Within HSE06, rocksalt-derived Mg2NbN3 [C2/m, #12] is found to have a volume of the conventional unit cell (24 atoms) of 247.7 Å³.

Within PBE, MnFeS2O8 [C2/m, #12] is found to have a volume of the conventional unit cell (Z = 2) of 292.9 Å³.

Within r2SCAN+rVV10, Al2Te2S [Cc, #9] is found to have a volume of the conventional unit cell (Z = 4) of 578.6 Å³.

Within r2SCAN, HfTi2C [Cmmm] is found to have a volume of the conventional unit cell (8 atoms) of 124.9 Å³.

NbCu2Al [Fm-3m, #225] was studied in PET-OMAD-S (machine-learned potential), where its volume of the conventional unit cell (16 atoms) equals 220.5 Å³.

HfAlC2 [P4/mmm, #123] was studied in PET-OMat-S (machine-learned potential), where its volume of the conventional unit cell (Z = 1) equals 45.83 Å³ and its volume per atom equals 11.46 Å³.

Within MACE-MPA-0 (machine-learned potential), HfSn3O8 [I-42m, #121] is found to have a volume of the conventional unit cell of 281.4 Å³, a number of atoms in the cell of 24 and a volume per atom of 11.73 Å³.

SnMgO2 [P21/m] was studied in MACE-MPA-0 (machine-learned potential), where its volume of the conventional unit cell equals 132.7 Å³ and its number of atoms in the cell equals 8.

Within r2SCAN+rVV10, Y2PtTe2 [R-3m, #166] is found to have a volume of the conventional unit cell (hexagonal axes) of 464.5 Å³, a number of atoms in the cell of 15 and a volume per atom of 30.97 Å³.

Ta3Ag2 [I4/mmm] was studied in PET-MAD-S 1.6 (machine-learned potential), where its volume of the conventional unit cell equals 175.3 Å³ and its number of formula units Z equals 2.

cubic spinel cadmium indium oxide was studied in SevenNet-l3i5 (machine-learned potential), where its volume of the conventional unit cell equals 810.9 Å³ and its number of atoms in the cell equals 56.

Within r2SCAN, Hg3Cd [P6_3/mmc, #194] is found to have a volume of the conventional unit cell (8 atoms) of 202.9 Å³.

Within r2SCAN, dizirconium carbide [P-3m1, #164] is found to have a volume of the conventional unit cell of 52.23 Å³ and a number of formula units Z of 1.

Within r2SCAN, Hg4SSeTe2 [P1, #1] is found to have a volume of the conventional unit cell (16 atoms) of 505.2 Å³.

Within PBEsol, ScMnSi [P4/nmm, #129] is found to have a volume of the conventional unit cell of 93.00 Å³ and a number of formula units Z of 2.

Within rVV10, C14H12N2S4 [P-1] is found to have a volume of the conventional unit cell (Z = 1) of 351.4 Å³.

Within r2SCAN+rVV10, RbWO2F2 [P4/mmm, #123] is found to have a volume of the conventional unit cell (Z = 1) of 93.90 Å³ and a volume per atom of 15.65 Å³.

Within LDA+U, MgLiVO4 [Cmcm, #63] is found to have a volume of the conventional unit cell (28 atoms) of 291.2 Å³ and a volume per atom of 10.40 Å³.

Within r2SCAN, La2YIr [Pnma, #62] is found to have a volume of the conventional unit cell of 486.4 Å³ and a number of atoms in the cell of 16.

Within optB88-vdW, TeBr3 [Cm] is found to have a volume of the conventional unit cell (Z = 4) of 557.0 Å³.

Within rev-vdW-DF2, TaSiC2 [Pmm2, #25] is found to have a volume of the conventional unit cell (Z = 1) of 46.58 Å³ and a volume per atom of 11.65 Å³.

Within r2SCAN, LiLaC4 [C2] is found to have a volume of the conventional unit cell of 202.1 Å³, a number of formula units Z of 2 and a volume per atom of 16.84 Å³.

molybdenum(III) fluoride [R-3c, #167] was studied in r2SCANh, where its volume of the conventional unit cell (hexagonal axes, Z = 6) equals 340.1 Å³.

CoNiAs [F-43m, #216] was studied in PBEsol, where its volume of the conventional unit cell (Z = 4) equals 153.3 Å³ and its volume per atom equals 12.78 Å³.

LaInAl [P-6m2, #187] was studied in PET-OMat-S (machine-learned potential), where its volume of the conventional unit cell (Z = 1) equals 78.82 Å³.

Ba2ScTaO6 [Amm2, #38] was studied in MACE-MPA-0 (machine-learned potential), where its volume of the conventional unit cell equals 291.4 Å³ and its number of atoms in the cell equals 20.

Within rSCAN, wurtzite AlP [P63mc] is found to have a volume of the conventional unit cell (Z = 2) of 81.95 Å³.

Within PBE, VRuSi [Pnma] is found to have a volume of the conventional unit cell of 164.4 Å³, a number of formula units Z of 4 and a volume per atom of 13.70 Å³.

MnV3Cr3Ru [Pmmm, #47] was studied in PBEsol, where its volume of the conventional unit cell equals 95.36 Å³ and its number of atoms in the cell equals 8.

Within r2SCAN+rVV10, Cd8Zn3TcTe12 [P1, #1] is found to have a volume of the conventional unit cell of 785.3 Å³ and a number of formula units Z of 1.

Fe3Pt2Ni [P4/mmm, #123] was studied in PET-OMat-S (machine-learned potential), where its volume of the conventional unit cell (6 atoms) equals 78.68 Å³.

Ga5N2As3 [R3m, #160] was studied in HSE06, where its volume of the conventional unit cell (hexagonal axes) equals 539.9 Å³, its number of atoms in the cell equals 30 and its volume per atom equals 18.00 Å³.